| Compound | Space group | System | Method | Remark | Result |
|---|---|---|---|---|---|
| CaLa3Fe | Pm-3m | - | r2SCAN | - | formation energy from the elements 0.2 eV/atom |
| cubic CmO<sub>2</sub> | Fm-3m | Cl substituting for O (Cl<sub>O</sub>), substitution level 1/16 | LDA+U | doubtful | density of states within about 0.4 eV of the Fermi energy 0.544 states/eV per atom; spin polarization P close to the Fermi level 99.64 % |
| hexagonal Al<sub>5</sub>Si | P-62m | - | r2SCAN | - | principal component of the electric field gradient at the silicon site -0.04 ×10²¹ V/m² |
| (11-20) hexagonal Co<sub>3</sub>Al surface | P-6m2 | d<sub>slab</sub> = 3.8 Å | WC | - | density of states within about 0.2 eV of the Fermi energy 1.377 states/eV per atom; spin polarization P close to the Fermi level -55.13 %; max. atomic spin moment m<sub>s</sub> 1.865 μB |